Simulation summary

[r2SCAN+rVV10] HfRu2Se6 (space group Pbca): E_form = -0.65 eV per atom
[r2SCAN+D4] H1 Li1 Te1 (space group Pmc2₁) (remark: doubtful: it includes the strain energy of another functional's geometry): E_form = -0.50 eV per atom
[BEEF-vdW] Mg2GeZn2O5 (space group R3m): E_form = -1.80 eV per atom
[r2SCAN] Cs1 I6 Pb2 Rb1 (space group Pmn2₁): E_form = -1.34 eV per atom
[r2SCAN] Co1 N4 V1 W1 (space group C222₁): E_form = -0.47 eV per atom
[r2SCAN] Ag2 As1 Ba6 (space group P2₁/c): E_form = -0.42 eV per atom
[r2SCAN] Cl2 Cu2 Se1 (space group C2/c): E_form = -0.50 eV per atom
[PBEsol] Al1 Nb3 Pt1 W3 (space group R3): E_form = -0.17 eV per atom